Calculated properties

junction between Si and SiGe (Ge fraction 0.21875), pseudomorphic on Si0.75Ge0.25(001) | HSE06 + SOC | electron barrier from the first layer into the second: 0.180 eV | hole barrier from the first layer into the second: -0.118 eV | theoretical first layer's gap: 0.961 eV | theoretical second layer's gap: 1.02 eV
junction between AlGaAs (Al fraction 0.875) and AlGaAs (Al fraction 0.375), pseudomorphic on GaAs(001) | HSE06 + SOC | electron barrier from the first layer into the second: 0.143 eV | hole barrier from the first layer into the second: -0.295 eV | theoretical first layer's gap: 1.965 eV | theoretical second layer's gap: 1.812 eV
junction between AlGaP (Al fraction 0.4375) and AlP, pseudomorphic on Al0.5Ga0.5P(110) | HSE06 + SOC | electron barrier from the first layer into the second: -0.339 eV | hole barrier from the first layer into the second: 0.335 eV | theoretical first layer's gap: 2.229 eV | theoretical second layer's gap: 2.224 eV
In0.3125Al0.6875Sb/Al0.125Ga0.875Sb on InAs(001) | HSE06 + SOC | electron barrier from the first layer into the second: -0.314 eV | hole barrier from the first layer into the second: -0.137 eV | theoretical first layer's gap: 1.184 eV | theoretical second layer's gap: 0.733 eV